DFT results

| crystal | space group | system | method | remark | result | measured |
|---|---|---|---|---|---|---|
| monoclinic Mg2Ag2Ga | C2/m, No. 12 | - | DFT (r2SCAN) | metallic, and in good metals electrons carry most of the heat | bulk over shear modulus 2.22; longitudinal sound speed 4.29 km/s; transverse sound speed 2.28 km/s; mean sound speed 2.54 km/s; Debye temperature 288 K; minimum lattice thermal conductivity 0.71 W/(m K) | - |
| orthorhombic Co8NiGe | Cmmm, No. 65 | - | DFT (r2SCAN) | - | density 9.06 g/cm³; cohesive energy 4.64 eV/atom; states at Fermi level 0.72 per eV per atom | - |
| triclinic BiZnO3 | P-1, No. 2 | - | DFT (r2SCAN) | - | mean electron effective mass 1.60 m_e | - |
| rhombohedral Ba3P | R-3m, No. 166 | - | r2SCAN+rVV10 | - | net magnetic moment 0.00 μB/atom | - |
| cubic NpVF6 | Fm-3m, No. 225 | - | r2SCAN+U | - | electron density of states mass 30 m_e; effective density of conduction states at 300 K 4e+21 per cm³; distance to the next conduction band of its spin 0.01 eV; distance to the conduction bottom of the other spin 0.33 eV; hole mass 21 m_e; hole density of states mass 26 m_e | - |
| hexagonal yttrium indate | P6_3cm, No. 185 | Y(i) center | r2SCAN with HSE06 band edges | further charges may be stable | unpaired electrons (charge +3) 0.00; unpaired electrons (charge +2) 1 | - |
| monoclinic Sr2V3O9 | P2_1/c, No. 14 | - | r2SCAN+U | - | energy above hull 0.0 meV/atom; density 4.23 g/cm³ | - |
| tetragonal Ca2MgBiN | P4/mmm, No. 123 | - | DFT (r2SCAN) | - | reflectance (450 nm) 37 %; reflectance (550 nm) 33 %; reflectance (633 nm) 31 %; reflectance (650 nm) 31 % | - |
| rhombohedral MnV3Se6 | R3, No. 146 | - | DFT (r2SCAN) | - | elastic constant (C11) 128 GPa; elastic constant (C12) 55.2 GPa; elastic constant (C13) 57.6 GPa; elastic constant (C33) 117 GPa; elastic constant (C44) 49.5 GPa; elastic constant (C14) -6.9 GPa | - |
| tetragonal CaMnTe2 | P-4m2, No. 115 | - | DFT (r2SCAN) | - | net magnetic moment 0.00 μB/atom | - |
| Y2AuGa3 | P3m1 | - | DFT (r2SCAN) | - | mean interband ε2 from 800 to 2500 nm 23 | - |
| LaCuHf2N4 | Cmcm | O on N's site, site 4c at 0 0.44 0.25 | r2SCAN with HSE06 band edges | further charges may be stable | transition level above valence band (+1/0) 1.00 eV; transition level below conduction band (+1/0) 0.00 eV | - |
| TaAs | I41md | electrons | r2SCAN + SOC | The undoped crystal's own electrons and holes change the coefficient by 10 μV/K or more up to 10²⁰ per cm³ at 300 K, up to 10²⁰ at 600 K and up to 10²¹ at 900 K, and the second set's often at heavier doping and lower temperature too. Those values, of which some even have their sign reversed, hang on the overlap, and on giving electrons and holes the same relaxation time. r2SCAN can close a real gap. HSE06 gives these bands no gap | highest power factor over relaxation time (with a coefficient of at least 100 microvolt per K, 300 K) 42 ×10¹⁰ W/(m K² s) | - |
| Hf3Si2(100) [P4/mbm]/Co2B(211) [I4/mcm] junction | - | - | r2SCAN+rVV10 | - | work of separation 4.54 J/m²; shortest distance across 2.26 Å; contact potential -1.52 eV | - |
| orthorhombic TiRh2 | Cmmm, No. 65 | - | DFT (r2SCAN) | - | nearest neighbours (Ti–Rh) 2.60 Å | - |
| stillwellite-type barium borophosphate(11-20) surface | - | top layer 2 O, then BaP, 2 O and 2 B, from the bulk band edges | hybrid DFT (HSE06) | - | surface ionization energy 7.86 eV | - |
| trigonal Sr3Hf2TiO9 | P-3m1, No. 164 | - | r2SCAN shifted to the HSE06 gap | - | refractive index at long wavelengths 2.03; electronic permittivity 4.11; refractive index at 589 nm 2.07; birefringence at long wavelengths 0.001; birefringence at 589 nm 0.001; Abbe number 32 | - |
| Al(111) [Fm-3m]/Si3N4(0001) [P6_3/m] junction | - | - | r2SCAN+rVV10 | this method failed a lab check: work of separation | work of separation 2.62 J/m² | - |
| trigonal iron(III) arsenate | P3_121, No. 152 | - | r2SCAN+U | - | density 3.66 g/cm³; energy above competing phases 27 meV/atom | FeAsO4 (monoclinic, P21/c): density = 4.32 g/cm³ (single crystal, specific gravity) |
| orthorhombic Pd2Pt5Ga | Pbam, No. 55 | - | DFT (r2SCAN) | - | calculated band gap with spin-orbit coupling 0.00 eV | - |
| CsRb5H6 | C2/m | - | r2SCAN+rVV10 | - | calculated band gap 3.05 eV | - |
| Ga7AlO12 | P-1 | Mg on Ga's site, site 2i at 0.28 0.04 0.04 | hybrid DFT (HSE06) | further charges may be stable | transition level above valence band (0/-1) 0.76 eV; transition level below conduction band (0/-1) 3.62 eV | - |
| ZnSe(100) [F-43m] covered by ZnGeAs2(100) [I-42d], coincidence cell 2 | - | - | hybrid DFT (HSE06) | not checked against measurements | valence offset (film less substrate) 1.36 eV; conduction offset (film less substrate) 0.06 eV | - |
| rhombohedral ScSbSe3 | R3m, No. 160 | Sn(Sb) center, in the growth that favours it most | r2SCAN+rVV10 with HSE06 band edges | - | formation energy with Fermi level at valence band top (charge 0) 0.21 eV; formation energy with Fermi level at valence band top (charge -1) 0.22 eV | - |
| CdSi(As1−xPx)2 (x = 0.25) | I-42d, No. 122 | statistically disordered mixed crystal | DFT (r2SCAN) | - | mixing energy 3.9 meV/atom; interaction parameter 0.042 eV per shared site; density 4.80 g/cm³; volume above Vegard's law -0.1 % | - |
| ZrCo5 | F-43m | - | HSEsol | - | net magnetic moment 1.38 μB/atom | - |
| tetragonal YAl2Sn | P4/mmm, No. 123 | - | DFT (r2SCAN) | - | calculated band gap 0.00 eV | - |
| PuRu3B2 | P6/mmm | - | MACE-MPA-0 (machine-learned potential) | - | elastic constant C44 80.69 GPa; Poisson's ratio (Hill average) 0.322; longitudinal speed of sound in a polycrystal 5.004 km/s; transverse speed of sound in a polycrystal 2.565 km/s; elastic Debye temperature 360.2 K | - |
| orthorhombic LaSi3N5 | P2_12_12_1, No. 19 | - | DFT (r2SCAN) | - | mean on site force constant (La) 153 N/m; mean on site force constant (Si) 578 N/m; mean on site force constant (N) 392 N/m | - |
| monoclinic C10H15N3O4 | Pc, No. 7 | - | r2SCAN+rVV10 | - | elastic constant (C11) 29.6 GPa; elastic constant (C12) 12.7 GPa; elastic constant (C13) 15.7 GPa; elastic constant (C22) 17.0 GPa; elastic constant (C23) 11.4 GPa; elastic constant (C33) 20.2 GPa | - |
| triclinic In2NbO5 | P1, No. 1 | - | DFT (r2SCAN) | - | formation energy -2.22 eV/atom | - |
| monoclinic Al2Ga3N3As2 | C2, No. 5 | - | hybrid DFT (HSE06) | - | calculated smallest direct gap 2.103 eV; hole mass (harmonic mean over directions) 1.390 m_e | - |